First-principles data

CaCu2Al9 [I41/amd] / r²SCAN / average atomic basin volume of calcium from Bader analysis 14.5 Å^3 / average atomic basin volume of copper from Bader analysis 21.1 Å^3 / average atomic basin volume of aluminum from Bader analysis 16.0 Å^3
Rb3PbNp3Se8 [R-3m] / r2SCAN+rVV10 / average atomic basin volume of rubidium from Bader analysis 29.5 Å^3 / average atomic basin volume of lead from Bader analysis 25.6 Å^3 / average atomic basin volume of neptunium from Bader analysis 21.3 Å^3 / average atomic basin volume of selenium from Bader analysis 38.5 Å^3